TlMoCl5 (thallium molybdenum chloride) in P-1; r²SCAN+U+rVV10 shifted to the HSE06 gap; long-wavelength refractive index: 2.21; high-frequency dielectric constant: 4.89; index of refraction n for 589 nm light: 2.33; long-wavelength refractive-index anisotropy: 0.207; 589 nm birefringence: 0.353; photon energy hν at the 1 per micron onset of direct absorption: 1.65 eV
AgScZrSe4 (silver scandium zirconium selenide) in Imma; r²SCAN+rVV10; maximum phonon frequency: 288 cm⁻¹; zone-center wavenumber νLO of the highest longitudinal mode: 288 cm⁻¹; mean vibrational frequency: 144 cm⁻¹; θD (from mean phonon frequency): 277 K; widest gap in the phonon density of states: 0 cm⁻¹; zero-point energy: 26.8 meV per atom
GaTe (gallium telluride) in C2/m; r²SCAN+rVV10; electron effective mass m* (in-plane): 0.28 m_e; electron effective mass for density of states calculations: 0.33 m_e; conduction-band effective DOS at 300 K: 4.8e+18 cm⁻³; energy offset of the second conduction band from the first: 0.97 eV; hole effective mass mp*: 0.30 m_e; hole effective mass parallel to the layers: 0.31 m_e; vs measured: GaTe (monoclinic, C2/m): hole mass 1.34 m_e
Hf3Ni3PdAs4 (hafnium nickel palladium arsenide) in Pm; r²SCAN; N(EF) including spin-orbit coupling: 0.12 per eV per atom
CaAg2P4O12 in P4/nbm; r²SCAN; pressure coefficient of the band gap dE_g/dP: -7.7 meV/GPa; computed band gap volume deformation potential: 0.64 eV; computed change in the smallest direct energy gap per unit volumetric strain: 0.78 eV; bulk modulus B: 83.2 GPa
MgCd2O3 (magnesium cadmium oxide) in Cc, p-type conduction; HSE06+SOC; Seebeck coefficient at 300 K and a carrier concentration of 1e+18 cm⁻³: 663 μV K⁻¹; Seebeck coefficient at 300 K and a carrier concentration of 1e+19 cm⁻³: 466 μV K⁻¹; Seebeck coefficient at 300 K and a carrier concentration of 1e+20 cm⁻³: 281 μV K⁻¹; Seebeck coefficient at 300 K and a carrier concentration of 1e+21 cm⁻³: 140 μV K⁻¹
NaPtCd2 in Fm-3m; r²SCAN; ΔHf: -0.3 eV/atom
amorphous C51H49 at 1.513 g/cm³; r²SCAN+rVV10 (remark: a learned potential made the glass); scalar pressure P: 4.0 GPa
Sc3Rh5Pd2P2 (scandium rhodium palladium phosphide) in I4/mmm; r²SCAN; ⟨q_Bader⟩(Sc): 1.66 e; ⟨q_Bader⟩(Rh): -0.55 e; ⟨q_Bader⟩(Pd): -0.72 e; ⟨q_Bader⟩(P): -0.39 e
intermetallic Cr2NiAu in P4/mmm; PET-OMat-S (machine-learned potential); Debye temperature (elastic): 417.1 K
RbAg2SbS4 in I-42m; HSE; computed energy gap: 1.4 eV
monoclinic CuMnO2, start: r²SCAN; G0W0@r²SCAN; Eg (G0W0/r2SCAN): 1.59 eV; smallest same-spin direct gap from G0W0 on top of r²SCAN: 1.84 eV; spin splitting of the conduction band edge (r2SCAN+G0W0): 0.00 eV; exchange splitting of the valence band maximum from G₀W₀ on top of r²SCAN: 0.00 eV
AgBO2 in Cc, electrons; HSE06+SOC; Seebeck coefficient at 600 K and a carrier concentration of 1e+18 cm⁻³: -564 μV K⁻¹; Seebeck coefficient at 600 K and a carrier concentration of 1e+19 cm⁻³: -367 μV K⁻¹; Seebeck coefficient at 600 K and a carrier concentration of 1e+20 cm⁻³: -180 μV K⁻¹; Seebeck coefficient at 600 K and a carrier concentration of 1e+21 cm⁻³: -52 μV K⁻¹
monoclinic Pt3Si(10-1)/cubic magnesium sulfide (100) stack; r²SCAN+rVV10 (remark: this method failed a lab check: work of separation); W_sep: 0.89 J/m2
RbFe2Se3 (rubidium iron selenide) in Cmcm; r²SCAN+SOC; orbital contribution to the Fe magnetic moment with spins oriented along [1 0.03 0]: 0.057 μ_B; orbital moment per Fe atom (M ∥ c): 0.062 μ_B
Co2AlB2 in Cmmm; r²SCAN; partial DOS of Co 3d states at EF per eV and Co atom: 0.66; partial DOS of Al 3p states at EF per eV and Al atom: 0.10; partial DOS of B 2p states at EF per eV and B atom: 0.15
Y3TaO7 in P1; r²SCAN; VB1–VB2 splitting: 0.02 eV
intermetallic ZrAgZn10 in Pmmm; r²SCAN; number of electrons in occupied 4d states per Zr atom: 3.8; EF-referenced center of mass of the occupied Zr 4d partial DOS: -1.71 eV; number of electrons in occupied 4d states per Ag atom: 9.9; EF-referenced center of mass of the occupied Ag 4d partial DOS: -4.69 eV; number of electrons in occupied 3d states per Zn atom: 10; EF-referenced center of mass of the occupied Zn 3d partial DOS: -7.86 eV
intermetallic Zr3TaCo8 in R3m; r²SCAN; N(EF) including spin-orbit coupling: 0.71 per eV per atom; atomization energy per atom with SOC: 5.27 eV/atom
intermetallic ScTi2 in Cmcm; r²SCAN; average interband dielectric loss factor ε″ over the 800–2500 nm band: 36
Ti2CO, (110) thin film, film thickness ~8 Å; GGA-PBEsol; unit cell dimension a: 6.001 angstrom; b lattice parameter: 8.649 angstrom; mean nearest-neighbor separation: 2.016 angstrom; height difference Δz between the highest and lowest atoms: 6.050 angstrom
BaSrSeS in R3m; HSE; high-frequency dielectric constant: 4.51; index of refraction: 2.12; birefringence: 0.001; sub-gap reflectivity R: 0.129; electronic polarizability volume: 16.2 Å³ per formula unit
intermetallic ScPdAgZn in F-43m; r²SCAN; C11: 135 GPa; C12: 107 GPa; C44: 47.9 GPa
MoP2O7 in P2_1/c; r²SCAN+U; bulk elastic modulus: 83 GPa